Calculated properties

* CaLa2Te4 in P2/m: r2SCAN+rVV10 me* 0.44 m₀
* Na2TlInBr4 in Imma: HSE me* 0.51 m₀
* Co2Sn3S3 in R-3: r²SCAN me* 1.80 m₀
* Pb3Ga3SbSi2O14 in P321: r²SCAN me* 0.53 m₀
* h-BN in P63/mmc, uniaxially strained by -3.6% along [1-100], zero transverse strain: GFN1-xTB (tight binding) me* 0.70 m₀
* CsTl2NbTe4 in I-42m: r²SCAN (remark: doubtful) me* 1.03 m₀
* Ge2SeI2 in R-3m: r2SCAN+rVV10 me* 0.31 m₀
* SrPbLa2CoTe2O12 in R3, at the lattice parameters of BaSrLa2CoTe2O12: GGA-PBEsol (remark: doubtful: the gap is so narrow that the bands may be inverted) me* 6.84 m₀